{"formula": "Fe5Ni4", "sg": "I4/mmm, No. 139", "xc": "r²SCAN", "total spin moment [μB/formula unit]": 16.82}
{"formula": "CsGaSBr2", "sg": "Pca2_1, No. 29", "xc": "r²SCAN", "total spin moment per formula unit [μB]": 0.00}